Computed values

Compound	Space group	Functional	Result
AgCuInGaSe4	I-4, no. 82	r²SCAN+rVV10	conventional cell volume (Z = 2) 390.1 Å³; volume per atom 24.38 Å³
MgBeZnAs2	P3m1, no. 156	r²SCAN+rVV10	conventional cell volume (Z = 1) 87.15 Å³